Simulation summary

At the r2SCAN meta-GGA level, perovskite NdCuO3 in Pnma (remark: 4f moments left out) shows a largest local moment of 0.74 Bohr magnetons, a magnetic polarization J of 0.00 T and an energy of the lowest non-ferromagnetic order relative to the ferromagnetic state of -117 meV per magnetic atom.
At the r²SCAN+rVV10 shifted to the HSE06 gap level, monoclinic SrGa2I8 in C2/m shows a refractive index along the b axis at 589 nm of 2.01, a refractive index at 4° from [001] at a wavelength of 589 nm of 2.04 and a refractive index n for 589 nm light polarised nearly normal to the b–c plane of 2.07.
At the r2SCAN meta-GGA level, orthorhombic Hf6FeRh5 in Cmmm shows a Hf 5d projected DOS at the Fermi level (states/eV per Hf atom) of 0.60, a Fe 3d projected DOS at the Fermi level (states/eV per Fe atom) of 0.33 and a Rh 4d projected DOS at the Fermi level (states/eV per Rh atom) of 0.60.
At the r²SCAN+U level, LiMg8Mn2ScV3O15 in Cm shows an incompressibility of 163 GPa.
According to r2SCAN meta-GGA, tetragonal SrRhGa3 in I4mm has a V_zz(Sr) of 4.09 ×10²¹ V/m², an asymmetry parameter η of the Sr EFG tensor of 0.00, an unsigned quadrupole coupling constant (QCC) of Sr of 30.2 MHz, a highest ν_NQR(Sr) of 5.03 MHz, a V_zz(Rh) of 0.43 ×10²¹ V/m² and an asymmetry parameter η of the Rh EFG tensor of 0.00.
According to AM05, monoclinic CsRbH2Br2Cl2 in C2 (remark: doubtful: it includes the strain energy of another functional's geometry) has a mixing enthalpy with respect to I422 CsRbH2Cl4 and I422 CsRbH2Br4 of 1.838 meV per atom.
According to r2SCAN meta-GGA, orthorhombic SrAuGa in Imm2 has a spectral reflectance R(λ) at 450 nm of 60 %, a spectral reflectance R(λ) at 550 nm of 57 %, a spectral reflectance R(λ) at 633 nm of 54 % and a spectral reflectance R(λ) at 650 nm of 55 %.
According to r2SCAN meta-GGA, trigonal Cu2SiS3 in P31 has a total magnetic moment per atom of 0.00 Bohr magnetons per atom.
According to r²SCAN+U, orthorhombic BaMoO3 in C2221 has an effective mass of electrons of 14.00 mₑ.
At the OFR2 level, tetragonal Zn3Al in I4/mmm shows an electronic density of states near the Fermi level (within about 0.2 eV) of 0.290 states/eV per atom and a mean Fermi speed of 13.98 10⁵ m/s.
At the r²SCAN+rVV10 level, trigonal Cs3TlW2S8 in P-3m1 shows a ΔE_f of -1.01 eV/atom.
According to r2SCAN meta-GGA, tetragonal MoFePt6 in P4/mmm has a nearest-neighbour bond length d(Mo–Pt) of 2.76 angstrom, a shortest Pt–Pt distance of 2.76 angstrom and a nearest-neighbour bond length d(Fe–Pt) of 2.77 angstrom.